Computed values

crystal  method  remark  result
In(101) on Si2N2O(010) (sinoite structure)  r2SCAN+rVV10  this method failed its lab check  interface separation energy 1.04 J m-2; metal–substrate work of adhesion Wa (not exceeding 2σ_metal) 1.03 J m-2; contact angle (CA) 0 °
WC(10-11)/GeSe(100)  r2SCAN+rVV10  this method failed a lab check: work of separation  work of separation per unit area 2.38 J m-2
hexagonal ZnS(10-10) [4H polytype]/Cu₃AsS₄(010)  r2SCAN+rVV10  -  work of separation per unit area 0.614 J m-2; shortest interfacial contact distance 2.28 Å; interfacial dipole energy 0.251 eV
Co₂MnSi(111)/YGe₃(001)  r2SCAN+rVV10  -  work of separation per unit area 3.94 J m-2; shortest interfacial contact distance 2.37 Å; ΔΦ (Co₂MnSi relative to YGe₃) -0.02 eV
Pnma BaCu2Se2(001) on P21/c Ba3P14(10-1)  r2SCAN+rVV10  -  work of separation per unit area 0.85 J m-2; shortest interfacial contact distance 2.18 Å; interfacial dipole energy 0.99 eV
Hf(0001)/BaPd(010)  r2SCAN+rVV10  -  work of separation per unit area 1.86 J m-2; shortest interfacial contact distance 2.60 Å; ΔΦ (Hf relative to BaPd) 2.49 eV
LaSe(100)/Cu₆Sn₅(110)  r2SCAN+rVV10  -  work of separation per unit area 1.45 J m-2; shortest interfacial contact distance 2.95 Å; ΔΦ (LaSe relative to Cu₆Sn₅) -2.12 eV
Fm-3m NaI(110) on P43212 Cu2S(100)  r2SCAN+rVV10  -  work of separation per unit area 0.30 J m-2; shortest interfacial contact distance 2.64 Å; interfacial dipole energy -0.67 eV
δ-NbN(100)/Ar(111)  r2SCAN+rVV10  this method failed a lab check: work of separation  work of separation per unit area 0.241 J m-2
Na(110) on Zr-ended ZrB2(0001) (aluminium diboride structure)  r2SCAN+rVV10  -  interface separation energy 1.25 J m-2; metal–substrate work of adhesion Wa (not exceeding 2σ_metal) 0.53 J m-2; contact angle (CA) 0 °; interface spacing 3.08 Å
P42/mnm GeO2(100) on Pm-3m KHgF3(100)  r2SCAN+rVV10  -  work of separation per unit area 1.56 J m-2; shortest interfacial contact distance 1.81 Å; interfacial dipole energy 2.63 eV
Mo(110) on Ta-ended Ta2B(001) (CuAl2 structure)  r2SCAN+rVV10  -  interface separation energy 5.33 J m-2; metal–substrate work of adhesion Wa (not exceeding 2σ_metal) 5.33 J m-2; contact angle (CA) 55 °; interface spacing 2.32 Å
R-3m Ti5Al2C3(0001) on Fm-3m Al(111)  r2SCAN+rVV10  -  work of separation per unit area 3.62 J m-2; shortest interfacial contact distance 2.64 Å; ΔΦ (Ti₅Al₂C₃ relative to Al) 0.701 eV
NiTe₂(0001)/YTaO₄(010)  r2SCAN+rVV10  this method failed a lab check: work of separation  work of separation per unit area 0.366 J m-2
Er(0001)/InTaO₄(010)  r2SCAN+rVV10  this method failed a lab check: work of separation  work of separation per unit area 3.18 J m-2
bilayer of PdS₂  r2SCAN+rVV10  this method failed a lab check: work of separation  separation energy per unit area 0.407 J m-2
SrPd₂(111)/monoclinic MoO₂(100), lattice match 3  r2SCAN+rVV10  -  work of separation per unit area 1.56 J m-2; shortest interfacial contact distance 2.45 Å; ΔΦ (SrPd₂ relative to MoO₂) -1.48 eV
Rh(110)/FePt(100), lattice match 3  r2SCAN+rVV10  -  work of separation per unit area 5.57 J m-2; shortest interfacial contact distance 2.64 Å; ΔΦ (Rh relative to FePt) 0.575 eV
cubic CdSe(110)/Mg₂PN₃(100)  r2SCAN+rVV10  -  work of separation per unit area 0.619 J m-2; shortest interfacial contact distance 2.27 Å; interfacial dipole energy 1.70 eV
ZnSiAs₂(100)/InGaN₂(100) [wurtzite (11-20)]  r2SCAN+rVV10  -  work of separation per unit area 1.39 J m-2; shortest interfacial contact distance 1.91 Å; interfacial dipole energy 0.84 eV
P-4m2 InGaSb2(001) [zincblende (100)] on P4/nmm BiOBr(001)  r2SCAN+rVV10  -  work of separation per unit area 0.19 J m-2; shortest interfacial contact distance 3.60 Å
Sb(0001) bonded to rock salt-type MgO(001)  r2SCAN+rVV10  this method failed a lab check: a work of adhesion's change between two substrates  interface separation energy 0.32 J m-2; metal–substrate work of adhesion Wa (not exceeding 2σ_metal) 0.32 J m-2; contact angle (CA) 86 °
Bi(01-12)/ZnSnF₆(01-12)  r2SCAN+rVV10  this method failed a lab check: work of separation  work of separation per unit area 0.292 J m-2
AlWO₄(20-1)/AlInP₂(100) [zincblende (110)]  r2SCAN+rVV10  -  work of separation per unit area 0.863 J m-2; shortest interfacial contact distance 1.67 Å